| Compound | Space group | Theory | Result |
|---|---|---|---|
| palladium | - | r²SCAN+rVV10 | unit cell volume (4 atoms) 58.89 Å³; volume per atom 14.72 Å³ |
| Fe2 Pd4 S3 Se1 | Cm, monoclinic | DFT (r2SCAN) | unit cell volume 308.4 Å³; number of formula units Z 2 |